DFT results

Mo2Al (P-3m1)
functional: r²SCAN
lightness in the CIE L*a*b* color space: 79
color coordinate a*: -3
CIELAB yellow-blue coordinate b*: -5
C*ab: 6

InGa5Sn (P4/mmm)
functional: r²SCAN
lightness in the CIE L*a*b* color space: 95
color coordinate a*: 0.00
CIELAB yellow-blue coordinate b*: 0.00
C*ab: 1

YAuBi2 (I4/mmm)
functional: r2SCAN+rVV10
lightness in the CIE L*a*b* color space: 85
color coordinate a*: -2
CIELAB yellow-blue coordinate b*: 1
C*ab: 3

ThNiPH (P4/nmm)
functional: r²SCAN
lightness in the CIE L*a*b* color space: 78
color coordinate a*: 2
CIELAB yellow-blue coordinate b*: 11
C*ab: 12